When Mg3ZnSTe3 (space group R3m, no. 160) is calculated with PET-OMat-S (machine-learned potential), the V/N is 30 Å^3/atom.
When CsPb2MnCl8 (space group P-1, no. 2) is calculated with r²SCAN+U+rVV10, the Néel transition temperature is 4.2 K, the molecular-field ordering temperature is 17 K, the Weiss temperature θ_W is -17 K, the magnon bandwidth is 2.2 meV and the max. magnon speed is 2.1 km/s.
We ran r²SCAN with HSE06 band edges on interstitial O in monoclinic aluminium niobate (optimal growth conditions for forming the defect) and found that its formation energy in the +1 charge state with the Fermi level at the valence band maximum is 1.31 eV, its formation energy in the 0 charge state with the Fermi level at the valence band maximum is 2.44 eV, its formation energy in the -1 charge state with the Fermi level at the valence band maximum is 4.81 eV and its formation energy in the -2 charge state with the Fermi level at the valence band maximum is 7.30 eV.
We ran HSE on a Ge vacancy in kesterite-type Ag2ZnGeSe4 (remark: further charges may be stable) and found that its E(2+/+) - E_VBM is 0.50 eV, its E_CBM - E(2+/+) is 0.76 eV, its E(+/0) - E_VBM is 0.56 eV and its E_CBM - E(+/0) is 0.70 eV.